First-principles data

CsTmBeSe$_3$ (space group P2$_1$/m)
functional: r2SCAN+rVV10
hole effective mass along b: 0.26 mₑ
a-axis hole effective mass: 4.1 mₑ

BaTeS$_2$ (space group Imm2)
functional: r2SCAN+rVV10
a-axis hole effective mass: 0.37 mₑ
hole effective mass along b: 0.65 mₑ
hole eff. mass (c direction): 1.8 mₑ

KIr(HF$_2$)F$_4$ (space group P1)
functional: DFT (r2SCAN)
hole effective mass along b: 4.3 mₑ

GaSnO$_2$F (space group P4mm)
functional: DFT (r2SCAN)
m$_h$ (∥ ab): 1.2 mₑ
hole eff. mass (c direction): 9.9 mₑ